crystal & space group & system & method & absolute Seebeck coefficient S(T = 900 K) at doping level N = 1e+18 cm⁻³ [μV/K] & absolute Seebeck coefficient S(T = 900 K) at doping level N = 1e+19 cm⁻³ [μV/K] & absolute Seebeck coefficient S(T = 900 K) at doping level N = 1e+20 cm⁻³ [μV/K] \\
\hline
RbAl(NH$_2$)$_4$ & No. 85 & conduction electrons & r2SCAN+SOC & -528 & -332 & -151 \\